Calculated properties

CO$_2$Ti$_3$ (Fddd)
functional: r2SCAN
cell volume V (96 atoms): 953.3 Å³

V$_2$C (vanadium hemicarbide) (P$\bar{3}$1m)
functional: SOGGA11
cell volume V: 102.5 Å³
number of formula units Z: 3